crystal, space group, functional, result
Bi2NiZrO6, P21/c, r2SCAN+U, rms displacement of Bi along the a axis at 298 K 0.081 Å; rms displacement of Bi along the b axis at 298 K 0.084 Å; Bi c-axis RMS displacement at 298 K 0.096 Å; rms displacement of Ni along the a axis at 298 K 0.072 Å; rms displacement of Ni along the b axis at 298 K 0.073 Å; Ni c-axis RMS displacement at 298 K 0.070 Å
SrAg2BSe4, I222, r2SCAN, "free-carrier plasma energy without interband screening 2.23 eV; minimum principal-axis bare plasma energy ħω_p,min 2.09 eV; first (lowest) plasmon energy 15.65 eV; percentage of solar radiation absorbed by an opaque slab 74 %; visible light transmittance of a 10 nm film 85 %; bandwidth of hyperbolic dispersion 0.00 eV"